Computed values

[r2SCAN meta-GGA] NiCo₂S₆ (space group Pbca): unit-cell volume (36 atoms) = 521.6 Å³, volume per atom = 14.49 Å³
[PET-OMAD-S (machine-learned potential)] Li₄Al₄Si₃Ge (space group P4̄3m): unit-cell volume = 206.6 Å³, number of formula units Z = 1
[r2SCAN meta-GGA] rhombohedral YOF: unit-cell volume (hexagonal axes) = 236.0 Å³, number of atoms in the cell = 18
[r2SCAN meta-GGA] YZn₂Si₂ (space group I4/mmm): unit-cell volume (10 atoms) = 173.1 Å³
[DFT (PBEsol)] TiMoW2Ge8 (space group Pm): unit-cell volume (12 atoms) = 188.4 Å³
[r2SCAN+U] Zn₉Mn₃(PO₄)₈ (space group P1̄): unit-cell volume = 652.6 Å³, number of atoms in the cell = 52
[r2SCAN meta-GGA] InAlS₃ (space group Cm): unit-cell volume (Z = 4) = 421.7 Å³
[HSE06 hybrid DFT] MgIn₂GeP₄ (space group I4̄): unit-cell volume = 380.2 Å³, number of formula units Z = 2
[HSE06 hybrid DFT] BiSeI (space group Pnma): unit-cell volume = 422.8 Å³, number of formula units Z = 4
[DFT (PBEsol)] In₃P₂As (space group P6₃mc): unit-cell volume (Z = 2) = 315.5 Å³
[DFT (PBEsol)] Sr₂ZrNbO₆ (space group P4/mmm): unit-cell volume (10 atoms) = 135.5 Å³
[optB88-vdW] WRuRhPt (space group Pmmm): unit-cell volume = 59.32 Å³, number of formula units Z = 1
[MACE-MPA-0+D3(BJ) (machine-learned potential)] LiTiSi₂O₆ clinopyroxene (space group C2/c): unit-cell volume = 423.9 Å³, number of atoms in the cell = 40
[r2SCAN meta-GGA] Mg₅AgAu₆ (space group Immm): unit-cell volume = 419.0 Å³, number of atoms in the cell = 24
[r2SCAN meta-GGA] GeTa3C3Sn (space group Amm2): unit-cell volume (16 atoms) = 269.4 Å³
[r2SCAN+rVV10] WMo3N2 (space group Imm2): unit-cell volume = 144.7 Å³, number of formula units Z = 2